[r2SCAN+U] PrNiO3 (space group R-3c, no. 167): electrons per atom (filled shells, Pr 5d) = 1.2, band centre from the Fermi level (filled shells, Pr 5d) = -3.32 eV, electrons per atom (filled shells, Ni 3d) = 8.0, band centre from the Fermi level (filled shells, Ni 3d) = -3.84 eV, electrons per atom (filled shells, O 2p) = 4.9, band centre from the Fermi level (filled shells, O 2p) = -3.02 eV
[r2SCAN+rVV10] Si0.6Ca0.3Al0.1O1.65 glass (remark: a learned potential made the glass; this method failed its lab check; its conductivities tend to be low): Allen-Feldman thermal conductivity (600 K) = 0.974 W/(m K)